tetragonal tungsten bronze Ba3TiNb4O15 | r²SCAN | formation energy from the elements -3.17 eV/atom
Cs2SeF2Cl4 in I4/mmm, no. 139 | r²SCAN+SOC | formation energy from the elements -1.69 eV/atom
ordered Hf0.5Zr0.5Pd6In in I4/mmm, no. 139 | AM05 (remark: doubtful: it includes the strain energy of another functional's geometry) | formation energy from the elements -0.70 eV/atom
Fe2NbSb in P21/c, no. 14 | r²SCAN+rVV10 | formation energy from the elements 0.14 eV/atom
La3Rh9P2 in P-3m1, no. 164 | r²SCAN | formation energy from the elements -0.85 eV/atom
ordered Cs0.875Li0.125Si in Pa-3, no. 205 | r²SCAN | formation energy from the elements -0.19 eV/atom
K2PbUO6 in Fm-3m, no. 225 | r²SCAN | formation energy from the elements -2.30 eV/atom
La2Mg2In3 in Cmcm, no. 63 | r²SCAN | formation energy from the elements -0.55 eV/atom
TaCu3 in Pmmn, no. 59 | HSE (remark: doubtful: it includes the strain energy of another functional's geometry) | formation energy from the elements 0.18 eV/atom
AuCuSc2Te4 in I-42m | r²SCAN | formation energy from the elements -0.74 eV/atom
Ge2S in Cmcm, no. 63 | r²SCAN+D4 | formation energy from the elements -0.12 eV/atom
BaNbO2N in P4mm, no. 99 | r²SCANh | formation energy from the elements -2.54 eV/atom